DFT (r2SCAN) predicts that Y2GaSn (space group P21/m) has an electric field gradient Vzz at Ga of -5.74 ×10²¹ V/m², a quadrupole asymmetry parameter for gallium of 0.28, an absolute value of the nuclear quadrupole coupling constant of gallium of 23.7 MHz, a position of the highest-frequency peak in the gallium NQR spectrum of 12.0 MHz, an electric field gradient Vzz at Sn of -8.92 ×10²¹ V/m² and a quadrupole asymmetry parameter for tin of 0.54.

DFT (r2SCAN) predicts that the 99Ru Mössbauer resonance in BaRuGa3 (space group Pm-3m, No. 221) has a δ(Ru) relative to metallic Ru of -0.26 mm/s and a quadrupole coupling eQV_zz at the Ru site of 0.00 mm/s.

DFT (r2SCAN) predicts that a neutral P vacancy in HfCrP (space group Pnma, No. 62) (P-rich growth conditions) has a formation energy of the unrelaxed defect of 4.77 eV and a net moment change of 1.3 μ_B.

r2SCAN0 predicts that Lu8Zr5O22 (space group Amm2, No. 38) has a magnetic moment per atom of 0.00 μB per atom.

DFT (r2SCAN) predicts that normal spinel magnesium orthostannate (at a temperature of 600 K) has a frequency below which phonons contribute 50% of κL of 82 cm-1 and a frequency below which phonons contribute 90% of κL of 254 cm-1.

hybrid DFT (HSE06) gives CaMnAlIn2 (space group P4/mmm, No. 123) (at the lattice parameters of BaMnAlIn2) a DOS spin polarization near EF of 11.91 %.

DFT (r2SCAN) predicts that HfZr2Ti (space group I-4m2) has a Ti local moment of 0.63 μ_B.

DFT (r2SCAN) gives PdCu2 (space group C2/m, No. 12) (under uniaxial strain of +2.4% in the [100] direction) a lattice constant a of 8.218 Å, a unit-cell parameter b of 3.732 Å, a unit-cell edge length c of 5.212 Å, a density ρ of 10.13 g/cc, an avg. NN distance rNN of 2.575 Å and a minimum distance from Cu to its nearest neighbors of 2.563 Å.

DFT (r2SCAN) gives SrMg2Ge2 (space group I4/mmm, No. 139) a mean atoms-in-molecules (AIM) charge on Sr of 1.38 e, a mean atoms-in-molecules (AIM) charge on Mg of 1.49 e and a mean atoms-in-molecules (AIM) charge on Ge of -2.19 e.

hybrid DFT (HSE06) gives a neutral Te vacancy (site 4 of 4) in CdZn4SeTe4 (space group Cm) (30-atom cell) an average outward relaxation of the first-neighbor shell around the defect of -0.035 Å and a max. displacement of host atoms of 1.271 Å.

HSE06 + SOC gives La2HfN2S2 (space group I4/mmm, No. 139) a thermoelectric power of the undoped crystal at 900 K with density-of-states scattering of -24 uV/K.

HSE06 + SOC predicts that mobile holes (h⁺) in copper silver sulfide (space group Cmcm, No. 63) has a maximum PF/τ at 300 K with a Seebeck coefficient of at least 100 μV/K in magnitude of 4.4 ×10¹⁰ W/(m K² s) and a maximum PF/τ at 600 K with a Seebeck coefficient of at least 100 μV/K in magnitude of 24 ×10¹⁰ W/(m K² s).

DFT (r2SCAN) predicts that Ca2Cu4GeSi3 (space group P-4m2, No. 115) has a Ca 3d partial density of states at the Fermi level per eV per Ca atom of 0.27, a Cu 3d partial density of states at the Fermi level per eV per Cu atom of 0.13, a Ge 4s partial density of states at the Fermi level per eV per Ge atom of 0.082, a Ge 4p partial density of states at the Fermi level per eV per Ge atom of 0.30 and a Si 3p partial density of states at the Fermi level per eV per Si atom of 0.48.

DFT (r2SCAN) gives CaPd5 (space group P6/mmm, No. 191) a free-carrier plasma energy without interband screening of 4.97 eV, a lowest of the three principal unscreened plasma energies of 4.58 eV, a lowest plasmon energy of 7.69 eV, a plasmonic quality factor −ε1/ε2 at 633 nm of 0.65, an absorptance averaged over the solar spectrum in the opaque limit of 33 % and a visible light transmittance of a 10 nm film of 27 %.

PET-OMAD-S (machine-learned potential) predicts that RhPdCuAl (space group F-43m, No. 216) (+2% equibiaxial strain in (111)) has an energy difference ΔE with respect to the unstrained lattice of 10.99 meV atom⁻¹ and a mean in-plane stress σ∥ (positive = tensile) of 6.556 GPa.

SG4 gives a P-on-Te substitution (site 2 of 5) in SnGe7Se3Te5 (space group Pm, No. 6) (1-in-10 replacement) (remark: doubtful: it includes the strain energy of another functional's geometry) a substitution energy of 0.32 eV.

HSE06 with spin-orbit coupling where it matters, over all directions predicts that strontium zincate (space group I-4m2, No. 119) has an average electron effective mass of 0.36 mₑ.

hybrid DFT (HSE06) gives TlAgMnCl6 (space group P312) a calculated Eg of 0.99 eV.

rev-vdW-DF2 gives HfSn3S6Te2 (space group P3m1, No. 156) a V/N of 24.8 Å³ per atom.

DFT (r2SCAN) predicts that ZrGe2O6 (space group P-31m) (at 600 K) has an ω at 50% κph accumulation (100 nm grains) of 121 cm-1 and an ω at 90% κph accumulation (100 nm grains) of 384 cm-1.

HSE06 + SOC predicts that electron transport in Ni2Sc2O7 (space group Fd-3m, No. 227) has a largest ratio of power factor to scattering time at 300 K of 7.7 ×10¹⁰ W/(m K² s), a largest ratio of power factor to scattering time at 600 K of 20 ×10¹⁰ W/(m K² s) and a largest ratio of power factor to scattering time at 900 K of 32 ×10¹⁰ W/(m K² s).

r2SCAN+U predicts that LiTi2O4 (space group C2/m, No. 12) has a magnetic moment per atom of 0.00 μB per atom.

DFT (r2SCAN) predicts that SrCu4Ag (space group F-43m, No. 216) has a Sr 4d partial density of states at the Fermi level per eV per Sr atom of 0.97, a Cu 3d partial density of states at the Fermi level per eV per Cu atom of 0.14 and an Ag 4d partial density of states at the Fermi level per eV per Ag atom of 0.022.

r2SCAN+rVV10 predicts that ZnSe(110) with a CuAlSe2(110) overlayer has a work of separation W_sep of 1.11 J/m^2, a minimum atom–atom separation across the interface of 2.39 Å and an interfacial dipole of 0.22 eV.